DFT results

## Ir2 Ni2 Rh7 (space group P-1)
DFT (r2SCAN) results
modulus of rigidity: 148 GPa
Young's modulus of elasticity: 376 GPa
Poisson's ratio (μ): 0.27
crystal density: 13.8 g/cm³
incompressibility K: 276 GPa
universal anisotropy index A^U: 0.37